First-principles data

r²SCAN predicts that La2(CN2)NCl (Cmmm, #65) has a vibrational free energy (50 K) of 74 meV/atom, a vibrational free energy (100 K) of 71 meV/atom, a vibrational free energy (200 K) of 58 meV/atom, a vibrational free energy (298 K) of 37 meV/atom, a vibrational free energy (600 K) of -64 meV/atom and a vibrational free energy (1000 K) of -252 meV/atom.
HSE06 + SOC predicts that p-type transport in rubidium germanium bromide (RbGeBr3) (Pna2_1, #33) has a highest power factor over relaxation time (300 K) of 2.2 ×10¹⁰ W/(m K² s), a highest power factor over relaxation time (600 K) of 6.1 ×10¹⁰ W/(m K² s) and a highest power factor over relaxation time (900 K) of 11 ×10¹⁰ W/(m K² s).
r²SCAN predicts that SrNiIO6 (C2, #5) has an elastic constant (C11) of 211 GPa, an elastic constant (C12) of 89.5 GPa, an elastic constant (C13) of 58.1 GPa, an elastic constant (C22) of 223 GPa, an elastic constant (C23) of 57.5 GPa and an elastic constant (C33) of 126 GPa.
r2SCAN+rVV10 predicts that Fm-3m YP(100) on F-43m InP(110) (remark: this method failed a lab check: work of separation) has a work of separation of 0.985 J/m².
r²SCAN gives Hf2ZnN (Cmcm) an elastic constant (C44) of 84.9 GPa, an elastic constant (C55) of 114 GPa and an elastic constant (C66) of 107 GPa.
r2SCAN + SOC predicts that Ag2HgSnTe2Se2 (Fmm2, #42) (remark: The undoped crystal's own electrons and holes change the coefficient by 10 μV/K or more up to 10¹⁹ per cm³ at 300 K, up to 10²⁰ at 600 K and up to 10²⁰ at 900 K, and the second set's often at heavier doping and lower temperature too. Those values, of which some even have their sign reversed, hang on the overlap, and on giving electrons and holes the same relaxation time. r2SCAN can close a real gap. HSE06 gives these bands a gap of 0.12 eV) has a undoped Seebeck coefficient with scattering by density of states (300 K) of -71 μV/K, a undoped Seebeck coefficient with scattering by density of states (600 K) of -90 μV/K and a undoped Seebeck coefficient with scattering by density of states (900 K) of -85 μV/K.
r2SCAN+rVV10 with HSE06 band edges gives the cubic MgO(100)/cubic CdSe(110) interface a valence offset (film less substrate) of -1.12 eV and a conduction offset (film less substrate) of 4.18 eV.
HSE gives a selenium antisite on the sulfur site in Janus SnSeS (P3m1, #156) (remark: further charges may be stable) a transition level above valence band (+2/0) of 0.01 eV and a transition level below conduction band (+2/0) of 1.61 eV.